KSrPS4 [Pnma] was studied in r2SCAN+rVV10, where its ΔE(VB1–VB2) equals 0.00 eV.
Within r2SCAN+rVV10, C10H8FeN4O2 [P-1] is found to have a ΔE(VB1–VB2) of 0.00 eV.
Ba2FN [R3m] was studied in DFT (r2SCAN), where its ΔE(VB1–VB2) equals 0.01 eV.
Within r2SCAN+rVV10, Mg4RbSb3 [P4/mmm] is found to have a ΔE(VB1–VB2) of 0.10 eV.
AgF5Zn [C2/c] was studied in DFT (r2SCAN), where its ΔE(VB1–VB2) equals 0.65 eV.
C15H13BrN2 [P-1] was studied in r2SCAN+rVV10, where its ΔE(VB1–VB2) equals 0.03 eV.
V2O3(SeO3)2 [P21/c] was studied in DFT (r2SCAN), where its ΔE(VB1–VB2) equals 0.00 eV.
H5KMgNa2 [Immm] was studied in DFT (r2SCAN), where its ΔE(VB1–VB2) equals 0.77 eV.
K4Au2SbAs [Amm2] was studied in r2SCAN+rVV10, where its ΔE(VB1–VB2) equals 0.60 eV.
Cs2MgSn [Cmcm] was studied in DFT (r2SCAN), where its ΔE(VB1–VB2) equals 0.13 eV.
Cl8CoLi5 [Cmmm] was studied in r2SCAN+U, where its ΔE(VB1–VB2) equals 0.00 eV.
AgBiS2 [R-3m] was studied in r2SCAN+rVV10, where its ΔE(VB1–VB2) equals 0.83 eV.
Within r2SCAN+rVV10, Cl8GaTl5 [F-43m] is found to have a ΔE(VB1–VB2) of 0.16 eV.
Within DFT (r2SCAN), CdP2 [I4122] is found to have a ΔE(VB1–VB2) of 0.68 eV.
Within r2SCAN+rVV10, AlAs2K2Na [Ibam] is found to have a ΔE(VB1–VB2) of 0.23 eV.
Within r2SCAN+rVV10, I3LiPb [P21/m] is found to have a ΔE(VB1–VB2) of 0.00 eV.
O12S3TiZn [R3c] was studied in DFT (r2SCAN), where its ΔE(VB1–VB2) equals 0.00 eV.
Within r2SCAN+rVV10, C7H7ClN2 [Cc] is found to have a ΔE(VB1–VB2) of 0.06 eV.
BaCeO8P2 [C2/c] was studied in DFT (r2SCAN), where its ΔE(VB1–VB2) equals 0.06 eV.
half-Heusler LuPtSb [F-43m] was studied in DFT (r2SCAN), where its ΔE(VB1–VB2) equals 0.00 eV.
Within r2SCAN+rVV10, BiCs2Na [Cmcm] is found to have a ΔE(VB1–VB2) of 0.00 eV.
Within DFT (r2SCAN), Cd3Zn3(BO3)4 [R3] is found to have a ΔE(VB1–VB2) of 0.17 eV.
Within r2SCAN+rVV10, C14H11BrClNO [P-1] is found to have a ΔE(VB1–VB2) of 0.02 eV.
Within r2SCAN+rVV10, AgK2NaSe2 [Ibam] is found to have a ΔE(VB1–VB2) of 0.02 eV.